{"compound": "IrTe", "space_group": "P6₃/mmc, no. 194", "method": "r2SCAN", "modulus of rigidity (G) [GPa]": 27, "Young's modulus [GPa]": 77}
{"compound": "TaAcSiO₆", "space_group": "P312, no. 149", "method": "r2SCAN", "ρ [g cm⁻³]": 7.44, "E_hull (compound itself excluded from the hull) [meV atom⁻¹]": 91, "E_coh per atom [eV atom⁻¹]": 6.96}
{"compound": "NbTaNaKO₆", "space_group": "R3, no. 146", "system": "m/n superlattice, m = 1, n = 1", "method": "SevenNet-l3i5 (machine-learned potential)", "volume [Å³/atom]": 13.1}
{"compound": "Nb₄O₉I₂", "space_group": "Imm2, no. 44", "method": "r²SCAN+rVV10", "magnetic moment [μB per atom]": 0.00}
{"compound": "ScBaGe", "space_group": "I4/mmm, no. 139", "method": "PBE, with faces that PET-OMat relaxed and DFT didn't", "E_form (5 nm NP, MLFF-only slab relaxation) [eV atom⁻¹]": -0.476}
{"compound": "pyrite FeS2", "space_group": "Pa-3", "expt.": "a = 5.42 Å (C2 (pyrite type), diffraction), density 5.02 g/cm³ (cubic, 298 K)", "method": "PBEsol", "a-axis length [Å]": 5.328, "ρ [g cm⁻³]": 5.268, "average nearest-neighbor distance ⟨d_NN⟩ [Å]": 2.191}
{"compound": "SnLa", "space_group": "Cmcm, no. 63", "method": "r2SCAN", "room-temperature resistivity [micro-ohm cm]": 60.8}
{"compound": "KGeCl3", "space_group": "R3c", "method": "the Bethe-Salpeter equation (on r²SCAN's bands)", "total oscillator strength of the lowest bright exciton [per nm³]": 5.17, "singlet–triplet exchange splitting of the lowest exciton [meV]": 653.8, "oscillator strength of the first bright exciton along its strongest polarization direction [per nm³]": 7.8, "BSE binding energy of the lowest singlet exciton [eV]": 0.767, "energy separation from S_1 to the first bright excitonic state [meV]": 0.000, "splitting between the lowest singlet and the first non-dark singlet [meV]": 0.000}
{"compound": "Pt₂W", "space_group": "Immm, no. 71", "method": "optB88-vdW", "N(E) within ~0.2 eV of E_F [states/eV per atom]": 0.550, "⟨v_F⟩ [10⁵ m/s]": 5.717}
{"compound": "MnSbSe₂Br", "space_group": "Pnma, no. 62", "method": "r²SCAN+rVV10", "maximum magnetic moment on an individual atom [μ_B]": 4.37, "saturation magnetization [T]": 0.00, "magnetic energy difference ΔE = E_other − E_FM (lowest-energy other order) [meV per magnetic atom]": -28}
{"compound": "CuBr2", "space_group": "I-4", "expt.": "CuBr2 (monoclinic, C2/m): formation enthalpy -141.8 kJ/mol, or -0.4899 eV/atom", "method": "rev-vdW-DF2", "formation enthalpy [eV atom⁻¹]": -0.22}
{"compound": "PbSrBa", "space_group": "P2₁/m, no. 11", "method": "r²SCAN+rVV10", "formation enthalpy [eV atom⁻¹]": -0.73}